With PBE, we obtain for Au3Ag5 (Pm, No. 6) a unit cell volume of 144.6 Å³ and a number of atoms in the cell of 8. Calculations on TiGeVO6 (P42nm, No. 102) with r2SCAN+U yield a unit cell volume (Z = 2) of 177.7 Å³ and a volume per atom of 9.870 Å³. With HSE06, we obtain for TlScO2 (Ima2, No. 46) a unit cell volume (Z = 4) of 292.9 Å³. With r²SCAN, we obtain for CsF2 (I4/mmm) a unit cell volume of 127.3 Å³ and a number of atoms in the cell of 6.